Computed values

* Co2Ni2Rh [C2/m]: r2SCAN+SOC orbital moments (spins along b, Co) 0.080 μB, orbital moments (spins along b, Ni) 0.048 μB
* Sc2NiSn [P21/m]: r²SCAN states at Fermi level with spin-orbit coupling 0.35 per eV per atom
* MgAuInSe2 [I4/mmm]: r2SCAN+rVV10 theoretical band gap 0.00 eV
* BiScIn2O6 [R3], T = 600 K: r²SCAN frequency below which heat is carried (50%) 41 cm-1, frequency below which heat is carried (90%) 155 cm-1
* Sr4CuZnW2O12 [P4/m]: r²SCAN net moment 0.00 μB per atom
* Ca3Ag2Au [P4/mmm]: r²SCAN shear modulus 17.0 GPa, Young's modulus 45.3 GPa, Poisson ratio 0.33, density 6.02 g/cm³, hydrostatic bulk modulus 44.7 GPa, universal anisotropy index 0.13
* SrAu2Bi3 [C2/m]: r2SCAN+rVV10 plasma frequency 3.53 eV, rms Fermi velocity 4.81 ×10⁵ m/s, resistivity times mean free path 20.9 ×10⁻¹⁶ Ω m², lowest plasma frequency 2.86 eV, highest plasma frequency 3.89 eV, resistivity times mean free path along best axis 18.2 ×10⁻¹⁶ Ω m²
* Cr5Co3P4 [Pm], double counting: fixed, bands: r2scan, kelvin: 600: r2SCAN+DMFT at 600 K with a fixed double counting magnetic ions' share of the states at the poorer edge of the gap by DMFT, taken as 0 if there is no gap or a wide band sets it 0.00 %
* Ca3Ag8 [Im-3m]: r²SCAN (remark: metallic, and in good metals electrons carry most of the heat) bulk over shear modulus 2.76, longitudinal sound speed 3.53 km/s, transverse sound speed 1.74 km/s, mean sound speed 1.96 km/s, Debye temperature 207 K, minimum lattice thermal conductivity 0.49 W/(m K)
* CuIn2PSe2 [I-4m2], n-type carriers: r2SCAN+SOC (remark: The undoped crystal's own electrons and holes change the coefficient by 10 μV/K or more up to 10¹⁸ per cm³ at 600 K and up to 10¹⁹ at 900 K, and the second set's often at heavier doping and lower temperature too. Those values hang on the gap, and on giving electrons and holes the same relaxation time. r2SCAN usually makes a gap too narrow) highest power factor over relaxation time (with a coefficient of at least 100 microvolt per K, 600 K) 2.1 ×10¹⁰ W/(m K² s), highest power factor over relaxation time (with a coefficient of at least 100 microvolt per K, 900 K) 4.2 ×10¹⁰ W/(m K² s)
* ZnPdGaO4 [C2/m]: HSE06 electronic permittivity 5.36, refractive index 2.32, birefringence 0.154, reflectance below the gap 0.157, electronic polarisability 10.9 Å³ per formula unit
* PbMg3(CO3)4 [R32]: r²SCAN mean Bader charge (Pb) 1.53 e, mean Bader charge (Mg) 1.79 e, mean Bader charge (C) 2.39 e, mean Bader charge (O) -1.37 e
* Y3TiPt12 [P4/mmm]: r²SCAN states at the Fermi level per eV per atom of its element (Y 4d) 0.18, states at the Fermi level per eV per atom of its element (Ti 3d) 0.37, states at the Fermi level per eV per atom of its element (Pt 5d) 0.61
* NpCo2 [R3m]: r²SCAN nearest neighbours (Co–Co) 2.42 Å, nearest neighbours (Np–Co) 2.85 Å
* CsSbAs [Fmmm]: r2SCAN+rVV10 net moment 0.00 μB per atom
* Ti5MnC6 [C2/m]: r²SCAN net moment 0.00 μB per atom
* UO3 [P212121], (210) surface: r²SCAN surface energy 0.68 J/m²
* NbNi5 [Cmmm]: r²SCAN bulk modulus 226 GPa
* Ag5AuSn2 [Pbam]: r²SCAN interband ε2 (0.5 eV) 86, interband ε2 (0.75 eV) 49, interband ε2 (1 eV) 25, interband ε2 (1.25 eV) 17, interband ε2 (1.5 eV) 13, interband ε2 (2 eV) 10
* Hg6Zn3TeS5Se3 [P1], close pair: r2SCAN+rVV10 (remark: doubtful: the reference from which the result counts may be unsound) interaction energy of the pair (negative for attraction) -0.131 eV
* Ga7AlAs8 [F-43m], electrons: r2SCAN+SOC Seebeck coefficient at 300 K (doping 1e+18 per cm³) -156 μV/K, Seebeck coefficient at 300 K (doping 1e+19 per cm³) -49 μV/K, Seebeck coefficient at 300 K (doping 1e+20 per cm³) -69 μV/K
* AgNbS3 [Cmcm], p-type conduction: HSE06+SOC Seebeck coefficient at 900 K (doping 1e+18 per cm³) 64 μV/K, Seebeck coefficient at 900 K (doping 1e+19 per cm³) 171 μV/K, Seebeck coefficient at 900 K (doping 1e+20 per cm³) 180 μV/K, Seebeck coefficient at 900 K (doping 1e+21 per cm³) 77 μV/K
* low clinoenstatite MgSiO3, vacancy on the Mg sublattice, Wyckoff 4e, x = 0.24, y = 0.01, z = 0.46: HSE06 zero phonon line (electron capture at charge -1) 4.89 eV, relaxation energy (electron capture at charge -1) 1.45 eV, mean phonon energy (electron capture at charge -1) 86 meV, lower bound on the Huang Rhys factor (electron capture at charge -1) 16.9, classical barrier to nonradiative capture (electron capture at charge -1) 2.05 eV, emission peak if radiative (electron capture at charge -1) 3.45 eV
* ordered Mg0.75Cd0.25O [C2/m]: PBEsol lowest optical phonon at the zone centre (negative if imaginary) 140.7 cm⁻¹, mean electronic relative permittivity 3.936, mean lattice thermal conductivity at 300 K 7.276 W/(m K), mean lattice thermal conductivity at 300 K with a single isotope of each element 7.457 W/(m K), long-wavelength refractive index (mean over directions) 1.984